Crystal, Space group, Method, Result
rhombohedral TaNb3C2N2, "R-3m, No. 166", MACE-MPA-0 (machine-learned potential), unit-cell volume (hexagonal axes) 267.7 Å³; number of formula units Z 3
orthorhombic Sr3Ga2N4, "Pnna, No. 52", r2SCAN+rVV10, unit-cell volume (36 atoms) 574.6 Å³